When LaFeNi2 [R-3m] is calculated with r2SCAN, the La-site Vzz is -11.8 ×10²¹ V/m², the La-site field-gradient asymmetry parameter is 0.00, the magnitude of the La quadrupole coupling constant is 58.5 MHz, the La NQR frequency ν_NQR (highest line) is 12.5 MHz, the Fe-site Vzz is 8.06 ×10²¹ V/m² and the Fe-site field-gradient asymmetry parameter is 0.00.
When NiUCl6 [C2/m] is calculated with r²SCAN+U+rVV10, the Ni-site Vzz is 2.93 ×10²¹ V/m², the Ni-site field-gradient asymmetry parameter is 0.36, the magnitude of the Ni quadrupole coupling constant is 11.5 MHz and the Ni NQR frequency ν_NQR (highest line) is 5.86 MHz.
We ran r²SCAN+rVV10 on Ba9S2Br14 [P-3] and found that its S-site Vzz is 0.72 ×10²¹ V/m², its S-site field-gradient asymmetry parameter is 0.00, its magnitude of the S quadrupole coupling constant is 1.21 MHz and its S NQR frequency ν_NQR (highest line) is 0.604 MHz.
When Sr3Fe2O6 [R-3c] is calculated with r²SCAN+U, the Sr-site Vzz is 5.37 ×10²¹ V/m², the Sr-site field-gradient asymmetry parameter is 0.69, the magnitude of the Sr quadrupole coupling constant is 39.6 MHz, the Sr NQR frequency ν_NQR (highest line) is 6.33 MHz, the O-site Vzz is 2.70 ×10²¹ V/m² and the O-site field-gradient asymmetry parameter is 0.83.
When LaNiIr [P-6m2] is calculated with r2SCAN, the La-site Vzz is -9.86 ×10²¹ V/m², the La-site field-gradient asymmetry parameter is 0.00, the magnitude of the La quadrupole coupling constant is 49.1 MHz, the La NQR frequency ν_NQR (highest line) is 10.5 MHz, the Ni-site Vzz is -5.31 ×10²¹ V/m² and the Ni-site field-gradient asymmetry parameter is 0.00.
When BaPbMnSe3 [Cmcm] is calculated with r²SCAN+rVV10, the Mn-site Vzz is -2.29 ×10²¹ V/m², the Mn-site field-gradient asymmetry parameter is 0.86, the magnitude of the Mn quadrupole coupling constant is 18.3 MHz and the Mn NQR frequency ν_NQR (highest line) is 4.95 MHz.
We ran r2SCAN on PdAu3Al2 [C2/m] and found that its Pd-site Vzz is -4.47 ×10²¹ V/m², its Pd-site field-gradient asymmetry parameter is 0.85, its magnitude of the Pd quadrupole coupling constant is 71.3 MHz and its Pd NQR frequency ν_NQR (highest line) is 19.3 MHz.
When Tl4MgBr6 [P4/mnc] is calculated with r²SCAN+rVV10, the Tl-site Vzz is -4.82 ×10²¹ V/m², the Tl-site field-gradient asymmetry parameter is 0.94, the Mg-site Vzz is -1.04 ×10²¹ V/m², the Mg-site field-gradient asymmetry parameter is 0.00, the magnitude of the Mg quadrupole coupling constant is 4.99 MHz and the Mg NQR frequency ν_NQR (highest line) is 1.50 MHz.